| Compound | Symmetry | Theory | Remark | Result |
|---|---|---|---|---|
| Cs₂Na₃LiSbAs | Pm | PBEsol | - | unit-cell volume (8 atoms) 271.0 Å³ |
| La₂Au₄SnSb | P3̄m1 | r²SCAN | - | unit-cell volume 193.7 Å³; number of atoms in the cell 8; volume per atom 24.21 Å³ |
| CdCo₄O₅ | Cm | PBEsol | - | unit-cell volume 229.4 Å³; number of formula units Z 2; volume per atom 11.47 Å³ |
| Mg₂CrIr₅B₂ | P4/mbm | PBE | - | unit-cell volume (20 atoms) 261.6 Å³ |
| Co₃NiSi₈ | Pm3̄m | PBE | - | unit-cell volume (Z = 1) 155.9 Å³ |
| ScRh3Co3P4 | Pm | PBEsol | - | unit-cell volume 136.5 Å³; number of atoms in the cell 11; volume per atom 12.41 Å³ |
| Y8SnGe3Te4 | R-3m | r2SCAN+rVV10 | - | unit-cell volume (hexagonal axes) 1346 Å³; number of formula units Z 3; volume per atom 28.04 Å³ |
| zinc-blende GaAs | F-43m | BLYP | - | unit-cell volume (8 atoms) 202.8 Å³ |
| In₃BP₄ | P4̄3m | PBEsol | - | unit-cell volume 169.4 Å³; number of atoms in the cell 8 |
| CsPaN₂ | I4̄2d | r²SCAN | - | unit-cell volume (Z = 4) 407.4 Å³; volume per atom 25.46 Å³ |
| NiSi2Se5F | P1 | r2SCAN+rVV10 | - | unit-cell volume 1729 Å³; number of atoms in the cell 72 |
| LaAlSi | P6̄m2 | r²SCAN | - | unit-cell volume (3 atoms) 69.38 Å³; volume per atom 23.13 Å³ |
| YSc₅Se₃S₃ | Cm | r²SCAN | - | unit-cell volume (24 atoms) 472.2 Å³; volume per atom 19.68 Å³ |
| Hf3Ni2Ge3 | Cmcm | PBE | - | unit-cell volume 516.8 Å³; number of formula units Z 4 |
| B2 ScIr | - | r2SCAN+D4 | - | unit-cell volume 32.78 Å³; number of formula units Z 1; volume per atom 16.39 Å³ |
| SrMg₃SiN₄ | I4₁/a | SCAN | - | unit-cell volume (Z = 16) 1781 Å³ |
| WAl | P4/nmm | PBEsol | - | unit-cell volume (Z = 2) 60.88 Å³; volume per atom 15.22 Å³ |
| cubic antiperovskite Ca₃SiO | - | PBEsol | - | unit-cell volume (Z = 1) 101.5 Å³ |
| Mo₃Ru | Immm | r2SCAN+SOC | - | unit-cell volume 121.5 Å³; number of atoms in the cell 8; volume per atom 15.19 Å³ |
| ScInPo₂ | P3̄m1 | SCAN | - | unit-cell volume (Z = 1) 131.3 Å³ |
| LiCu₂VS₄ | P4̄2m | LDA | - | unit-cell volume 156.9 Å³; number of atoms in the cell 8 |
| V₃MoO₆ | R3 | r²SCAN | doubtful | unit-cell volume (hexagonal axes, 30 atoms) 306.3 Å³ |
| TiMn₂Pd₃ | P31m | PBE | - | unit-cell volume (Z = 3) 272.2 Å³ |
| Hf₃Zr₃AgSb₂ | P6̄2m | r²SCAN | - | unit-cell volume 196.4 Å³; number of formula units Z 1; volume per atom 21.83 Å³ |